DFT results

## FeCN2 (R-3m)
GGA-PBEsol results
cell volume (hexagonal axes): 115.1 Å³
number of formula units Z: 3

## Ag2PdO2 (Immm)
vdW-DF-cx results
unit cell volume: 133.7 Å³
number of atoms in the cell: 10
volume per atom: 13.37 Å³

## Pt5Lu (P6/mmm)
GGA-PBEsol results
unit cell volume (Z = 1): 105.2 Å³

## cubic InN
GGA-PBEsol results
volume of the unit cell (8 atoms): 124.2 Å³
volume per atom: 15.52 Å³

## zinc blende BePo
r2SCAN meta-GGA results
cell volume V: 202.2 Å³
number of atoms in the cell: 8
volume per atom: 25.28 Å³

## Re3TaTi2 (P3m1)
GGA-PBEsol results
cell volume: 90.88 Å³
number of atoms in the cell: 6

## LiRh2Si (Immm)
HSE06 hybrid DFT results
cell volume V (8 atoms): 93.51 Å³

## CrNaCl4 (C2/c)
r2SCAN+U+rVV10 results
unit cell volume: 566.9 Å³
number of atoms in the cell: 24